{"formula": "Mg2InPN4", "sg": "I-42m, tetragonal", "xc": "r2SCAN+rVV10", "unit-cell volume (Z = 2) [Å³]": 188.6}